| Compound | Symmetry | Theory | Result |
|---|---|---|---|
| MoO3 | Ama2 | SevenNet-0+D3(BJ) (machine-learned potential) | volume of the conventional unit cell 249.6 Å³; number of formula units Z 4; volume per atom 15.60 Å³ |
| BaCo$_{2}$As$_{2}$O$_{8}$ | R-3 | DFT-r2SCAN | unit cell volume (hexagonal axes) 509.3 Å³; number of formula units Z 3 |
| BiFeTe | P2$_{1}$/c | DFT-r2SCAN | cell volume V 260.9 Å³; number of atoms in the cell 12; volume per atom 21.74 Å³ |
| AlGa$_{3}$N$_{2}$As$_{2}$ | P3m1 | MACE-MPA-0 (machine-learned potential) | unit cell volume 133.4 Å³; number of formula units Z 1 |
| Ta$_{2}$CsSe$_{4}$ | P-6m2 | DFT-PBE | unit cell volume (14 atoms) 392.3 Å³; volume per atom 28.02 Å³ |
| tetragonal TiSnO$_{3}$ | - | DFT-r2SCAN | volume of the conventional unit cell (5 atoms) 66.09 Å³ |
| CSi$_{5}$ | P3m1 | DFT-r2SCAN | cell volume V (Z = 1) 100.5 Å³; volume per atom 16.75 Å³ |
| Nb$_{4}$TaN$_{5}$ | P-6m2 | PET-MAD-S 1.6 (machine-learned potential) | unit cell volume 109.1 Å³; number of formula units Z 1 |
| Al3Mo2 | Fmmm | DFT-PBE | unit cell volume (Z = 4) 319.4 Å³; volume per atom 15.97 Å³ |
| MnGe$_{3}$Te$_{4}$ | R3m | r2SCAN+rVV10 | volume of the unit cell (hexagonal axes, 24 atoms) 627.8 Å³ |
| Al$_{5}$GaP$_{6}$ | P3m1 | DFT-r2SCAN | unit-cell volume (12 atoms) 246.1 Å³ |
| BiSiTe$_{3}$ | P-31m | vdW-DF-cx | volume of the unit cell 325.5 Å³; number of formula units Z 2; volume per atom 32.55 Å³ |